First-principles data

PBEsol gives LaCuSi (P63/mmc) (-1.5% uniaxial strain along [11-20]) a lowest optical phonon at the zone centre (negative if imaginary) of 80.37 cm⁻¹.